[r²SCAN+rVV10] MnZn2As2 [P-3m1]: volume of the unit cell = 91.70 Å³, number of formula units Z = 1
[DFT-HSE06] MnInGaAlO₆ [P3m1, #156]: volume of the conventional unit cell = 105.1 Å³, number of atoms in the cell = 10, volume per atom = 10.51 Å³